{"compound": "LiRuGa2", "space_group": "Fm-3m, cubic", "method": "r²SCAN", "total magnetic moment per formula unit [μ_B]": 0.00}
{"compound": "Ta3NiB4H", "space_group": "Pmmm, orthorhombic", "method": "r²SCAN", "magnetic moment [μB per formula unit]": 0.00}
{"compound": "Fe5CoPtNi", "space_group": "P4/mmm, tetragonal", "method": "r²SCAN", "remark": "another spin order may be lower", "magnetic moment [μB/formula unit]": 16.83}
{"compound": "AgFeS2", "space_group": "P63/mmc, hexagonal", "method": "PBEsol", "remark": "another spin order may be lower", "magnetic moment [μB/formula unit]": 1.00}
{"compound": "Ni2CuSb2", "space_group": "P-6m2, hexagonal", "method": "r²SCAN", "total magnetic moment per formula unit [μB]": 0.00}
{"compound": "NiRh3Ag2Cu6", "space_group": "I4mm, tetragonal", "method": "r²SCAN", "remark": "another spin order may be lower", "total magnetic moment [μB per formula unit]": 3.21}
{"compound": "FeAu3", "space_group": "Pmmn, orthorhombic", "method": "PBEsol", "remark": "another spin order may be lower", "total magnetic moment per formula unit [μB]": 3.23}
{"compound": "TiCu7", "space_group": "Fm-3m, cubic", "method": "PBEsol+SOC", "net magnetic moment [μB per formula unit]": 0.71}
{"compound": "TaRuPt4", "space_group": "F-43m", "method": "HISS", "remark": "another spin order may be lower", "total spin moment [μB per formula unit]": 1.36}
{"compound": "monoclinic CsSnCl3", "method": "r²SCAN", "total spin moment [μB/formula unit]": 0.00}
{"compound": "orthorhombic GdFeO3", "method": "r2SCAN+D4", "remark": "in its own antiferromagnetic order", "total magnetic moment [μB/formula unit]": 0.00}
{"compound": "CuBiSbAs", "space_group": "P4/mmm", "method": "r²SCAN", "net moment [μB/formula unit]": 0.00}